Simulation summary

Rb2Pt3S4 [Fmmm], N on the S site (NS); r²SCAN+rVV10 with HSE06 band edges; zero-phonon line for electron capture in charge state 0 1.28 eV; relaxation energy for electron capture in charge state 0 0.38 eV; mean phonon energy Eph for capture of an electron by the 0 charge state 61 meV; classical CC-diagram barrier to nonradiative electron trapping by a defect of charge 0 0.54 eV; photoluminescence peak energy for radiative recombination of a conduction-band electron with the defect in charge state 0 0.90 eV; luminescence band width at 300 K for capture of an electron by the defect with charge 0 0.39 eV
ferroelectric orthorhombic ZrO2, Nb on the Zr site (NbZr); r²SCAN with HSE06 band edges; ZPL energy for hole capture by the 0 charge state 3.84 eV; dFC (hole capture, initial charge state 0) 0.88 eV; ⟨ħω⟩ (h⁺ capture, initial q = 0) 75 meV; HR factor S, lower limit (h⁺ capture, charge state 0) 11.7; PL peak position for radiative hole capture by the 0 charge state 2.96 eV
BaAl(BO3)F2 [P-62c], O-site vacancy (VO); r²SCAN with HSE06 band edges (remark: further charges may be stable); ZPL energy for hole capture by the +1 charge state 4.25 eV; dFC (hole capture, initial charge state +1) 3.37 eV; ⟨ħω⟩ (h⁺ capture, initial q = +1) 74 meV; HR factor S, lower limit (h⁺ capture, charge state +1) 45.6; classical barrier for nonradiative hole capture in charge state +1 0.06 eV
4H-AlN [P63mc], P on the N site (PN), Wyckoff position 2a (0, 0, 0.31); r²SCAN with HSE06 band edges; zero-phonon line for electron capture in charge state +1 4.13 eV; relaxation energy for electron capture in charge state +1 0.65 eV; mean phonon energy Eph for capture of an electron by the +1 charge state 78 meV; lower-bound Huang-Rhys factor for capture of an electron by the defect with charge +1 8.3; classical CC-diagram barrier to nonradiative electron trapping by a defect of charge +1 4.66 eV; photoluminescence peak energy for radiative recombination of a conduction-band electron with the defect in charge state +1 3.48 eV
hexagonal antiperovskite Ba3SbN [P63/mmc], C on the Sb site (CSb); r²SCAN+rVV10 with HSE06 band edges; ZPL energy for hole capture by the -1 charge state 0.89 eV; dFC (hole capture, initial charge state -1) 0.34 eV; ⟨ħω⟩ (h⁺ capture, initial q = -1) 28 meV; classical barrier for nonradiative hole capture in charge state -1 0.23 eV; PL peak position for radiative hole capture by the -1 charge state 0.55 eV; emission FWHM at 300 K for hole capture in charge state -1 0.32 eV
10H-ZnS, S self-interstitial (S(i)); r²SCAN with HSE06 band edges; zero-phonon line for electron capture in charge state +1 2.69 eV; relaxation energy for electron capture in charge state +1 0.45 eV; mean phonon energy Eph for capture of an electron by the +1 charge state 38 meV; lower-bound Huang-Rhys factor for capture of an electron by the defect with charge +1 11.8; classical CC-diagram barrier to nonradiative electron trapping by a defect of charge +1 2.79 eV; photoluminescence peak energy for radiative recombination of a conduction-band electron with the defect in charge state +1 2.24 eV
high-pressure clinoenstatite (MgSiO3) [C2/c], P on Si's site; r²SCAN with HSE06 band edges; ZPL energy for hole capture by the 0 charge state 4.73 eV; dFC (hole capture, initial charge state 0) 3.57 eV; ⟨ħω⟩ (h⁺ capture, initial q = 0) 54 meV; HR factor S, lower limit (h⁺ capture, charge state 0) 66.8; classical barrier for nonradiative hole capture in charge state 0 0.09 eV
Zn2Ti3O8 [P4332], F on O's site, site 24e at 0.11 0.14 0.39; r²SCAN with HSE06 band edges (remark: further charges may be stable); ZPL energy for hole capture by the 0 charge state 3.87 eV; dFC (hole capture, initial charge state 0) 0.80 eV; ⟨ħω⟩ (h⁺ capture, initial q = 0) 74 meV; HR factor S, lower limit (h⁺ capture, charge state 0) 10.8; classical barrier for nonradiative hole capture in charge state 0 2.93 eV; PL peak position for radiative hole capture by the 0 charge state 3.06 eV